Task: estimate the PW91 result for Mn3Co2Ni in P4/mmm, #123 (remark: another spin order may be lower).
Answer: magnetic moment per formula unit 12.82 μB

Task: estimate the r²SCAN result for CeYSc2O6 in Pmn21, #31 (remark: the magnetic order is undecided).
Answer: total magnetic moment 0.00 μB per formula unit

Task: estimate the r²SCAN result for CeRhPb in P-62m, #189 (remark: other calculations of this phase find no net moment).
Answer: net magnetic moment 0.74 μB/formula unit

Task: estimate the r²SCAN result for Hf6CoBi2 in P-62m, #189.
Answer: total magnetic moment 0.00 μB/formula unit

Q: What does r²SCAN give for Ba4Bi2Te in I-42d, #122?
A: The net magnetic moment is 0.00 μB/formula unit.

Q: What does PBE give for Sr2RuNbO6 in P4/mmm, #123?
A: The total magnetic moment per formula unit is 1.15 μB.

Q: What does rev-vdW-DF2 give for MgIn2N2 in R-3m, #166?
A: The total magnetic moment is 0.00 μB per formula unit.

Task: estimate the r²SCAN result for lithium iron arsenide (LiFeAs) in P4/nmm, #129 (remark: other calculations of this phase find no net moment).
Answer: total magnetic moment 2.21 μB per formula unit

Task: estimate the r²SCAN result for Ge6SiO8 in F-43m, #216.
Answer: net magnetic moment 0.00 μB per formula unit

Task: estimate the r2SCAN+rVV10 result for NbRuBi in F-43m, #216.
Answer: net magnetic moment 0.00 μB/formula unit

Q: What does r2SCANh give for LaMnSbO6 in P312, #149?
A: The total magnetic moment is 0.00 μB per formula unit.

Task: estimate the r2SCAN+rVV10 result for triclinic nickel metavanadate.
Answer: net magnetic moment 0.00 μB/formula unit